Simulation summary

* monoclinic Cs2SnS4 (C2/m): r2SCAN+rVV10 shifted to the HSE06 gap n (E ∥ b, λ = 589 nm) 2.01, refractive index at 589 nm at 22° to the c axis 2.08, refractive index for 589 nm light polarised at an angle of 11° to the a-axis 2.25
* orthorhombic C13H10Br2N2O (P21212): r2SCAN+rVV10 shifted to the HSE06 gap refractive index for 589 nm light polarised parallel to the a-axis 1.76, n (E ∥ b, λ = 589 nm) 2.07, refractive index nc at 589 nm 1.78
* trigonal calcium bismuthide (P-3m1): r2SCAN+rVV10 shifted to the HSE06 gap no(589 nm) 4.54, refractive index nc at 589 nm 4.70
* NaPuCl6 (P-31m): r2SCAN+rVV10 shifted to the HSE06 gap no(589 nm) 2.01, refractive index nc at 589 nm 2.20
* monoclinic K2PuO3 (C2/m): r2SCAN shifted to the HSE06 gap n(589 nm) nearly ⊥ ab 1.79, refractive index for 589 nm light polarised at an angle of 3° to the a-axis 2.05, n (E ∥ b, λ = 589 nm) 2.06
* monoclinic CaAsF5 (P21/c): r2SCAN shifted to the HSE06 gap refractive index for 589 nm light polarised at an angle of 30° to the a-axis 1.54, n (E ∥ b, λ = 589 nm) 1.58, refractive index at 589 nm at 16° to the c axis 1.58
* monoclinic RbCuTiS3 (P21/m): r2SCAN shifted to the HSE06 gap refractive index for 589 nm light polarised at an angle of 26° to the a-axis 2.66, n (E ∥ b, λ = 589 nm) 3.40, refractive index at 589 nm at 50° to the c axis 3.91
* monoclinic CsRb(O2)Cl (Cm): r2SCAN+rVV10 shifted to the HSE06 gap refractive index for 589 nm light polarised at an angle of 41° to the a-axis 1.51, refractive index at 589 nm at 24° to the c axis 1.52, n (E ∥ b, λ = 589 nm) 1.60